- Rh2PdZn3 in Cmmm: r2SCAN ω$_{p}$ 5.69 eV, root-mean-square Fermi velocity 6.56 ×10⁵ m/s, ρ$_{0}$ × λ 11.0 ×10⁻¹⁶ Ω m², ħω_p,min 5.46 eV, maximum plasma frequency 5.81 eV, product of resistivity and electron mean free path along the most favourable axis 10.4 ×10⁻¹⁶ Ω m²
- AsO$_{5}$Sb(010) in #19, top layer O, then OAs, half a plane of O, O, Sb, O and O, from the bulk band edges: HSE06 surface EA 8.8 eV
- AgSc$_{5}$Se$_{8}$ in #82: r2SCAN hole effective mass (harmonic mean over directions) 0.776 m_0
- Sc2WO6 in P42/mnm: r2SCAN (remark: without LO-TO splitting) top zone-centre optical mode 863 cm^-1
- GaGeRbSe$_{3}$ in #63: r²SCAN+rVV10 shifted to the HSE06 gap a-axis refractive index at 589 nm 3.15, n$_{b}$(589 nm) 2.78, refractive index for 589 nm light polarised parallel to the c-axis 2.84
- FeGaGe(010) in #70: r2SCAN surface formation energy 1.1 J m-2
- Cu$_{2}$Zn$_{0.5}$Mn$_{0.5}$SiS$_{4}$ in #31, randomly substituted solid solution: r2SCAN ΔE$_{mix}$ 0.6 meV per atom, Ω (regular solution model) 0.018 eV per shared site, net magnetic spin moment μ$_{spin}$ 0.00 μ_B/atom, mass per unit volume 3.93 g/cc, deviation from Vegard's law, (V − V$_{Vegard}$)/V$_{Vegard}$ 0.0 %
- In$_{2}$MgSe$_{4}$ in #111: r2SCAN lowest ω$_{opt}$(Γ) (< 0 if imaginary) 55.97 cm^-1
- Ga$_{3}$Zn$_{2}$ in #12: r2SCAN imaginary part of the interband dielectric function at 0.5 eV 136, imaginary part of the interband dielectric function at 0.75 eV 102, imaginary part of the interband dielectric function at 1 eV 70, imaginary part of the interband dielectric function at 1.25 eV 41, imaginary part of the interband dielectric function at 1.5 eV 31, imaginary part of the interband dielectric function at 2 eV 24
- BaSrMgSb2 in Cmc21: r²SCAN+rVV10 effective hole mass along the crystallographic c axis 0.21 m_0, a-axis hole mass m$_{h}$,a 0.93 m_0, m$_{h}$* along b 1.2 m_0
- amorphous Al2SiO5, In on Al's site, mean over sites: HSE06 (remark: this method missed its lab check; a learned potential made the glass; HSE06 spreads holes too much in silica; only 2 of 6 sites gave a value) vertical defect level above E$_{v}$, charge state +1 to 0 2.50 eV, vertical defect level below E$_{c}$, charge state +1 to 0 3.33 eV
- HfO$_{3}$Zr$_{2}$ in #189: r2SCAN mass per unit volume 8.86 g/cc, energy relative to competing phases 14 meV per atom, cohesive energy E$_{c}$ 7.26 eV atom⁻¹, Fermi-level density of states 0.03 per eV per atom
- SnO$_{2}$-Ga$_{2}$O$_{3}$-Al$_{2}$O$_{3}$-In$_{2}$O$_{3}$ glass (13.6 mol% Ga$_{2}$O$_{3}$, 8.4 mol% Al$_{2}$O$_{3}$ and 7.8 mol% In$_{2}$O$_{3}$, balance SnO$_{2}$): r²SCAN+rVV10 (remark: a learned potential made the glass) mass density ρ$_{m}$ 6.028 g/cc, modulus of elasticity in tension 121.189 GPa, mean cation coordination number 5.438, bond length (mean) 2.019 angstrom, formation energy per atom -1.962 eV atom⁻¹
- Na2CdSnS4 in I-4: r2SCAN electronic band gap at the r2SCAN level without SOC 2.42 eV
- ScPdSn in P-62c: r2SCAN N_3d(E$_{F}$) of Sc in states/(eV·Sc atom) 0.46, N_4d(E$_{F}$) of Pd in states/(eV·Pd atom) 0.11, N_5s(E$_{F}$) of Sn in states/(eV·Sn atom) 0.041, N_5p(E$_{F}$) of Sn in states/(eV·Sn atom) 0.21
- AsTa$_{3}$ in #223: PBEsol E$_{f}$ -0.2 eV atom⁻¹
- NiSi$_{0.5}$Ge$_{0.5}$(010)/Si$_{0.5}$Ge$_{0.5}$(001) contact with Ir_Ni at the interface, 2D concentration of 1.62×10¹⁴ atoms per cm²: r2SCAN (remark: an idealized interface; this method failed its lab check) energy at the Si site in bulk Si$_{0.5}$Ge$_{0.5}$ relative to the main interface site 2.01 eV, energy at the Ge site in bulk Si$_{0.5}$Ge$_{0.5}$ relative to the main interface site 2.04 eV, dopant energy on the Ni lattice site in the second NiSi$_{0.5}$Ge$_{0.5}$ atomic layer from the interface, relative to the primary interface site 0.00 eV, energy of the impurity replacing Ni in the third atomic layer of NiSi$_{0.5}$Ge$_{0.5}$ with respect to the main interface site 0.24 eV, energy at the Ni site in bulk NiSi$_{0.5}$Ge$_{0.5}$ relative to the main interface site 0.32 eV
- AgCo$_{3}$La$_{3}$ in #176: r2SCAN max. atomic-sphere spin moment m$_{s}$ 1.38 μB
- AlAsIn$_{2}$P$_{2}$ in #8: PET-OMat-S (machine-learned potential) B$_{0}$ 62 GPa
- AsTe in #2: r²SCAN+rVV10 G 9.6 GPa, modulus of elasticity in tension 24.5 GPa, negative ratio of transverse to axial strain 0.27, mass per unit volume 5.39 g/cc, inverse volume compressibility 15.4 GPa, universal anisotropic index 3.2
- Ag$_{2}$Cl$_{7}$K$_{2}$Na in #139: HSE06 calculated bandgap 0.0 eV
- Sc4BiS3 in Pmmm: PBEsol DOS near E$_{F}$ (about ±0.4 eV) 0.507 states/eV per atom
- K3BP2 in C2/c, at 300 K: r²SCAN+rVV10 ω at 50% κ$_{ph}$ accumulation (100 nm grains) 48 cm^-1, ω at 90% κ$_{ph}$ accumulation (100 nm grains) 116 cm^-1
- Bi$_{2}$O$_{6}$PbSn in #146: MACE-MPA-0 (machine-learned potential) Voigt–Reuss–Hill shear modulus 14.68 GPa, polycrystalline Young's modulus (Hill) 40.86 GPa, stiffness matrix element C11 100.8 GPa, stiffness matrix element C12 74.20 GPa, stiffness matrix element C13 42.45 GPa, stiffness matrix element C33 70.39 GPa
- CuGe$_{2}$PdSr in #119, P = 4 GPa: LDA volume per atom 18 Å³/atom
- B$_{2}$Co$_{13}$Y$_{3}$ in #191: r2SCAN ω$_{p}$ 3.06 eV, root-mean-square Fermi velocity 2.28 ×10⁵ m/s, ρ$_{0}$ × λ 16.4 ×10⁻¹⁶ Ω m², ħω_p,min 3.00 eV, maximum plasma frequency 3.17 eV, product of resistivity and electron mean free path along the most favourable axis 14.2 ×10⁻¹⁶ Ω m²
- β′-Eu$_{2}$Mo$_{3}$O$_{12}$: r2SCAN valence band edge splitting ΔE$_{v}$ between spin channels 0.16 eV, absolute difference between majority- and minority-spin CBM energies 3.21 eV
- Ag2InSbO6 in P1: r²SCAN+rVV10 mass per unit volume 6.91 g/cc, energy relative to competing phases 111 meV per atom, cohesive energy E$_{c}$ 3.93 eV atom⁻¹
- AgSnTeSe4 in Imma: r²SCAN+rVV10 absorptive part ε$_{2}$ of the interband dielectric function averaged from 800 to 2500 nm 8.4
- As$_{4}$Rh$_{4}$Sc$_{3}$ in #71: r2SCAN (remark: metallic, and in good metals electrons carry most of the heat) ratio of bulk to shear moduli (K/G) 2.30, longitudinal acoustic velocity 5.67 km s⁻¹, transverse speed of sound 2.98 km s⁻¹, v$_{m}$ 3.33 km s⁻¹, θ$_{Debye}$ 390 K, minimum phonon thermal conductivity 1.0 W/m-K
- amorphous Al2O3, Re on Al's site, mean over sites: HSE06 (remark: this method failed its lab check; a learned potential made the glass) Hubbard correlation energy U_eff of the center with charge +2 1.06 eV, Hubbard correlation energy U_eff of the center with charge +1 1.69 eV, Hubbard correlation energy U_eff of the center with charge 0 0.90 eV
- Al$_{3}$Mn$_{4}$Ti$_{2}$ in #164: r2SCAN G 67 GPa, modulus of elasticity in tension 161 GPa